Computed values

Q: What does DFT-r2SCAN give for YbHfRh₂ (P4/mmm)?
A: The wavelength (dip in reflectance) is 420 nm and the reflectance (dip in reflectance) is 35 %.

Task: estimate the DFT (LDA) result for Ag₃Pd₅Ni₂ (Pm).
Answer: density of states within about 0.4 eV of the Fermi level 1.181 states/eV per atom, spin polarisation near the Fermi level -29.29 % and largest spin moment on one atom 0.637 μB

Q: What does DFT-r2SCAN give for Zr₄SiN₂ (Cmcm)?
A: The highest phonon frequency is 534 cm-1, the mean phonon frequency is 279 cm-1, the Debye temperature of the mean phonon frequency is 535 K, the widest phonon gap is 48 cm-1, the zero point energy is 51.8 meV/atom and the isochoric specific heat at 298 K is 0.350 J/(g K).

Task: estimate the r2SCAN with HSE06 band edges result for a N-on-Te substitution in RuAsTe (P2₁/c) (in the growth that favours it most).
Answer: formation energy with Fermi level at valence band top (charge +3) 2.64 eV, formation energy with Fermi level at valence band top (charge +2) 3.23 eV, formation energy with Fermi level at valence band top (charge +1) 3.89 eV, formation energy with Fermi level at valence band top (charge 0) 4.96 eV and formation energy with Fermi level at valence band top (charge -1) 5.75 eV